Simulation summary

Q: What does r2SCAN+rVV10 and HSE06 give for triclinic C2H7GdO8S (P-1)?
A: The vibrational frequency with the highest IR intensity is 3418 1/cm, the intensity of the strongest infrared line is 1934 km/mol, the total infrared absorption intensity is 13702 km/mol and the highest longitudinal-optic (LO) polar mode frequency is 3601 1/cm.

Task: estimate the r2SCAN+D4 result for zinc blende GaSb (F-43m).
Answer: computed lowest direct bandgap 0.515 eV
In the lab, it shows a band gap of 0.7 eV (ZnS type, 298 K).

Q: What does r2SCAN+rVV10 give for Cd(NH2)I (Pmma)?
A: The intralayer electron effective mass is 0.29 m0, the DOS effective mass md* of the conduction band is 0.30 m0, the effective conduction band density of states (300 K) is 4.1e+18 cm^-3, the energy of the next conduction band above the lowest one is 1.61 eV, the hole effective mass is 0.76 m0 and the hole effective mass parallel to the layers is 0.54 m0.

Task: estimate the DFT-HSE06 result for triclinic Mn2FePtNi4Pd4 (P1).
Answer: cell volume per atom 14.0 Å3/atom

Task: estimate the DFT-HSE06 result for antisite Ga on the Ca sublattice (Ga_Ca) in orthorhombic BaCaGa4O8 (Imm2).
Answer: transition level ε(−1/+1) measured from the VBM 4.01 eV and transition level ε(−1/+1) measured down from the CBM 0.91 eV

Q: What does LDA (VWN) give for hexagonal WVN2 (P-6)?
A: The near-Fermi-level density of states (DOS, window half-width ≈ 0.4 eV) is 0.471 states/eV per atom.

Q: What does DFT-HSE06 give for Rb4MgU3O12 (Im-3m)?
A: The computed Eg (with SOC) is 3.19 eV.

Task: estimate the DFT-r2SCAN result for the Eu/SiGe(001) interface.
Answer: energy per unit interface area -1.10 J/m²

Task: estimate the PET-MAD, on structures that it relaxed and DFT didn't result for the (100) surface plane of orthorhombic Pd30Zn4As (Amm2) (remark: on the first side of (100), next to Pd).
Answer: MLIP energy of adjacent coadsorbed H2 fragments (MLIP-relaxed structures) -0.92 eV

Q: What does DFT-r2SCAN give for CoSc2VN4 (P-1)?
A: The cell volume per atom is 10.1 Å3/atom.

Q: What does r2SCAN+rVV10 with HSE06 band edges give for a Sn monovacancy (V_Sn) in monoclinic Pt2SnS6 (C2/m) (in the growth regime where the defect forms most readily) (remark: further charges may be stable)?
A: The charge-state +1 formation energy (EF at the VB maximum) is 2.55 eV, the charge-state 0 formation energy (EF at the VB maximum) is 2.92 eV, the charge-state -1 formation energy (EF at the VB maximum) is 4.35 eV, the charge-state -2 formation energy (EF at the VB maximum) is 5.67 eV, the charge-state -3 formation energy (EF at the VB maximum) is 7.85 eV and the charge-state -4 formation energy (EF at the VB maximum) is 9.77 eV.

Q: What does DFT-r2SCAN give for orthorhombic CaV2B6 (Immm)?
A: The density of states at the Fermi energy is 0.32 per eV per atom.

Task: estimate the r2SCAN+U result for Rb2FeF4 (I4/mmm).
Answer: minimum Fe–F interatomic distance 2.01 angstrom and minimum Rb–F interatomic distance 2.81 angstrom

Task: estimate the r2SCAN+U result for tetragonal Zn2VO(PO4)2 (I4cm).
Answer: Zn 3d electron count per atom (filled states) 9.9, occupied Zn 3d band centre relative to the VBM -4.95 eV, V 3d electron count per atom (filled states) 3.0, occupied V 3d band centre relative to the VBM -2.79 eV, P 3p electron count per atom (filled states) 1.0 and occupied P 3p band centre relative to the VBM -6.30 eV

Q: What does DFT-r2SCAN give for rhombohedral Ag2Nb4O11 (R3c)?
A: The Fröhlich coupling constant α for electrons is 3.28, the polaronic binding energy of a conduction electron is 237 meV and the effective longitudinal optical phonon frequency is 70 meV.

Q: What does DFT-r2SCAN give for ScNb2Ga2 (P4/mbm)?
A: The average interband dielectric loss factor ε″ over the 800–2500 nm band is 28.